DFT results

DFT-r2SCAN run on Ti2FeNi9 (P4/mmm) finished: magnetic polarization J = 0.47 T, spin polarisation P(EF) = -67 %
r2SCAN+U+rVV10 run on Fr3MoCl6 (P-31c) finished: magnetic polarization J = 0.085 T
DFT-r2SCAN run on NbCo2Ni (R-3m) finished: magnetic polarization J = 0.23 T, spin polarisation P(EF) = -59 %
r2SCAN+U run on Ba2CuMnAl2F14 (C2/c) finished: magnetic polarization J = 0.18 T
DFT-r2SCAN run on Mn (I-43m) finished: magnetic polarization J = 0.30 T, spin polarisation P(EF) = 13 %
DFT-r2SCAN run on La2Zn3Al (Fmmm) finished: magnetic polarization J = 0.044 T, spin polarisation P(EF) = 6 %
DFT-r2SCAN run on NaLi2SiF8 (P2/m) finished: magnetic polarization J = 0.091 T
r2SCAN+U run on Tl4WF6 (P4/mnc) finished: magnetic polarization J = 0.14 T, spin polarisation P(EF) = -1 %